DFT results

Compound	Symmetry	Method	Result
GdTlK$_{2}$I$_{6}$	P2$_{1}$/c	r2SCAN+rVV10	unit cell volume (Z = 2) 848.6 Å³
Mo$_{5}$Nb$_{3}$	Im-3m	DFT (r2SCAN)	volume of the unit cell 262.5 Å³; number of formula units Z 2
PbNb3S6	P63/mcm	DFT (r2SCAN)	unit cell volume 439.8 Å³; number of formula units Z 2
Al$_{3}$Co$_{2}$Ru	P4/mmm	hybrid DFT (HSE06)	cell volume V 71.29 Å³; number of formula units Z 1; volume per atom 11.88 Å³
Zr$_{2}$TeSe	Pmc2$_{1}$	DFT (r2SCAN)	unit cell volume 183.3 Å³; number of formula units Z 2
NaBa3NbS6	R-3c	r2SCAN+rVV10	volume of the conventional unit cell (hexagonal axes) 1725 Å³; number of formula units Z 6; volume per atom 26.14 Å³
ZnSc$_{4}$S$_{2}$	Cmcm	DFT (PBEsol)	unit cell volume (Z = 4) 530.3 Å³; volume per atom 18.94 Å³
ZnNiLa	C2/m	DFT (r2SCAN)	unit-cell volume 244.4 Å³; number of atoms in the cell 12
Al$_{3}$PBi$_{2}$	P3m1	SevenNet-l3i5 (machine-learned potential)	conventional cell volume (Z = 2) 340.4 Å³; volume per atom 28.37 Å³
Mg$_{4}$Si	I4/m	DFT (r2SCAN)	volume of the unit cell (10 atoms) 201.2 Å³
GaBAs2	P-4m2	SCAN	unit-cell volume 71.37 Å³; number of atoms in the cell 4
Lu4RuAuAg2	R-3m	vdW-DF-cx	unit cell volume (hexagonal axes, 24 atoms) 490.2 Å³
AlB3As4	Imm2	rev-vdW-DF2	cell volume 515.1 Å³; number of atoms in the cell 32
ZrAl$_{2}$O$_{5}$	Cmcm	MACE-MPA-0 (machine-learned potential)	volume of the conventional unit cell 369.8 Å³; number of atoms in the cell 32
ZnHg$_{2}$Se$_{2}$Br$_{2}$	C2	DFT (r2SCAN)	volume of the unit cell (Z = 2) 431.1 Å³; volume per atom 30.79 Å³
NaMg2InSeS3	Cm	PET-OMAD-S (machine-learned potential)	cell volume V 403.7 Å³; number of formula units Z 2
Sn$_{2}$Al$_{3}$ZnCa$_{3}$	P-62m	SevenNet-0 (machine-learned potential)	unit cell volume (Z = 1) 210.2 Å³
Ru3Pd3Al2Ga4	C2/m	PET-OMAD-S (machine-learned potential)	unit cell volume 327.7 Å³; number of formula units Z 2; volume per atom 13.65 Å³
Nb$_{3}$CB$_{2}$	Amm2	optB88-vdW	unit cell volume (24 atoms) 296.1 Å³
GaAlAs$_{2}$	Pm	PBE+D3(BJ)	volume of the unit cell 368.6 Å³; number of formula units Z 4; volume per atom 23.04 Å³
cesium tetraiodogallate	I-4	r2SCAN+rVV10	volume of the conventional unit cell (12 atoms) 518.3 Å³
LiH$_{3}$N$_{3}$C$_{3}$O$_{3}$Cl	R3m	DFT (PBEsol)	volume of the unit cell (hexagonal axes) 499.2 Å³; number of formula units Z 3; volume per atom 11.89 Å³
Ca2Pt3Au3Al4	Cmmm	PET-OMAD-S (machine-learned potential)	unit cell volume 435.7 Å³; number of atoms in the cell 24
AlTiSc$_{2}$O	P4/mmm	OFR2	unit-cell volume 77.72 Å³; number of formula units Z 1
Cu$_{9}$Pd$_{2}$Li	P-3m1	DFT (r2SCAN)	unit-cell volume 146.1 Å³; number of atoms in the cell 12
W$_{16}$SnBa$_{7}$O$_{48}$	Cm	r2SCAN+U	cell volume V (144 atoms) 2246 Å³
VPd	P4/nmm	DFT (PBEsol)	volume of the unit cell 55.39 Å³; number of atoms in the cell 4
InAg$_{2}$Ca	Fm-3m	DFT (PBEsol)	volume of the conventional unit cell 332.4 Å³; number of atoms in the cell 16; volume per atom 20.77 Å³
La3Co2Cu4	C2/m	DFT (r2SCAN)	conventional cell volume (Z = 2) 368.6 Å³
ZrPSe	Immm	DFT (r2SCAN)	unit cell volume 246.2 Å³; number of formula units Z 4; volume per atom 20.52 Å³
Sn$_{2}$BaS$_{5}$	Pccn	DFT (PBE)	cell volume (Z = 4) 854.1 Å³
Mg5S4Te	R3m	PET-MAD-S 1.6 (machine-learned potential)	volume of the unit cell (hexagonal axes, 30 atoms) 737.9 Å³; volume per atom 24.60 Å³